DFT results

* PaRbS$_{3}$ (Pm$\bar{3}$m), F incorporated on the S sublattice (FS): r2SCAN+rVV10 with HSE06 band edges emission bandwidth at 300 K for hole capture by a center of charge 0 0.33 eV
* ZrO2 (P42/nmc), Cu on Zr's site: HSE (remark: further charges may be stable) emission bandwidth at 300 K for hole capture by a center of charge -3 0.69 eV
* alpha-gallium fluoride, Ge incorporated on the Ga sublattice (GeGa): r2SCAN with HSE06 band edges emission bandwidth at 300 K for hole capture by a center of charge -1 0.88 eV
* ZnSeO$_{3}$ (zinc selenite) (Pnma), O-site vacancy (VO), 8d: 0.19, 0.08, 0.37: r2SCAN with HSE06 band edges (remark: further charges may be stable) emission bandwidth at 300 K for hole capture by a center of charge -2 0.64 eV
* ZnAgPS$_{4}$ (Pna2$_{1}$), Zn-site vacancy (VZn): r2SCAN with HSE06 band edges (remark: further charges may be stable) photoluminescence linewidth at 300 K for recombination of a conduction-band electron with the defect in charge state -1 0.48 eV
* tetragonal lanthanum oxyfluoride (P4/nmm), F self-interstitial (F$_{i}$): r2SCAN with HSE06 band edges (remark: further charges may be stable) photoluminescence linewidth at 300 K for recombination of a conduction-band electron with the defect in charge state 0 0.79 eV
* orthorhombic Sn$_{7}$TiO$_{16}$ (Immm), Nd at the Sn position, site 4i at 0 0 0.25: r2SCAN with HSE06 band edges (remark: further charges may be stable) photoluminescence linewidth at 300 K for recombination of a conduction-band electron with the defect in charge state 0 0.61 eV
* Hf$_{3}$GeO$_{8}$ (I$\bar{4}$2m), Al incorporated on the Ge sublattice (AlGe): r2SCAN with HSE06 band edges photoluminescence linewidth at 300 K for recombination of a conduction-band electron with the defect in charge state 0 0.80 eV
* MgTi$_{2}$O$_{10}$P$_{2}$ (P2$_{1}$/c), N incorporated on the O sublattice (NO), at (0.26, 0.51, 0.18) on a 4e lattice site: r2SCAN with HSE06 band edges photoluminescence linewidth at 300 K for recombination of a conduction-band electron with the defect in charge state 0 0.80 eV
* ZnCN$_{2}$ (zinc cyanamide) (I$\bar{4}$2d), S incorporated on the N sublattice (SN): r2SCAN with HSE06 band edges (remark: further charges may be stable) emission bandwidth at 300 K for hole capture by a center of charge -1 0.70 eV
* Pb$_{6}$B$_{10}$O$_{21}$ (P$\bar{1}$), Bi incorporated on the Pb sublattice (BiPb), 2i site at (0.24, 0.26, 0.06): r2SCAN with HSE06 band edges (remark: further charges may be stable) emission bandwidth at 300 K for hole capture by a center of charge 0 0.76 eV
* zincblende gallium arsenide, Sn incorporated on the As sublattice (SnAs): r2SCAN with HSE06 band edges photoluminescence linewidth at 300 K for recombination of a conduction-band electron with the defect in charge state 0 0.20 eV
* Cd$_{3}$MgS$_{4}$ (P$\bar{4}$3m), vanadium incorporated on the Mg sublattice: r2SCAN+rVV10 with HSE06 band edges emission bandwidth at 300 K for hole capture by a center of charge 0 0.38 eV
* Bi$_{6}$TeO$_{12}$ (R$\bar{3}$), Fe incorporated on the Te sublattice (FeTe): r2SCAN+rVV10 with HSE06 band edges (remark: further charges may be stable) photoluminescence linewidth at 300 K for recombination of a conduction-band electron with the defect in charge state -2 0.61 eV
* ThSrRb$_{2}$S$_{4}$ (P2/m), Li incorporated on the Sr sublattice (LiSr): r2SCAN+rVV10 with HSE06 band edges photoluminescence linewidth at 300 K for recombination of a conduction-band electron with the defect in charge state 0 0.46 eV
* calcium metagermanate perovskite (Pnma), Ca-site vacancy (VCa): r2SCAN with HSE06 band edges photoluminescence linewidth at 300 K for recombination of a conduction-band electron with the defect in charge state -1 0.66 eV